Formula	Space group	Method	Result
Sn2Se3Te	P-6m2, hexagonal	rVV10	volume of the conventional unit cell (12 atoms) 334.6 Å³
NbBi	I41md, tetragonal	DFT-PBE	conventional cell volume 185.6 Å³; number of atoms in the cell 8
1T-SnS2	-	optB88-vdW	unit cell volume 70.22 Å³; number of atoms in the cell 3
Cr2MnGe	P4/mmm, tetragonal	DFT (r2SCAN)	unit cell volume (4 atoms) 57.92 Å³; volume per atom 14.48 Å³
AgLi	R-3m	PET-OMat-S (machine-learned potential)	cell volume (hexagonal axes) 96.59 Å³; number of formula units Z 3
Sc2InGaO6	R-3	DFT (r2SCAN)	conventional cell volume (hexagonal axes) 364.2 Å³; number of formula units Z 3
Ag4RuO5	P4/mbm, tetragonal	DFT (r2SCAN)	unit cell volume 275.4 Å³; number of formula units Z 2
Cd4ZnS5	R3m, rhombohedral	DFT (r2SCAN)	conventional cell volume (hexagonal axes) 727.1 Å³; number of formula units Z 3
MgHg3S2Se2	R3m	MACE-MPA-0 (machine-learned potential)	unit cell volume (hexagonal axes) 672.4 Å³; number of atoms in the cell 24; volume per atom 28.02 Å³
PtAg6Au5	Immm, orthorhombic	DFT (r2SCAN)	cell volume 410.6 Å³; number of atoms in the cell 24
SnSi2O6	C2/c, monoclinic	MACE-MPA-0 (machine-learned potential)	volume of the conventional unit cell (Z = 4) 454.9 Å³
Ca23ZrW7PoO48	P-1, triclinic	r2SCANh	unit-cell volume 1033 Å³; number of formula units Z 1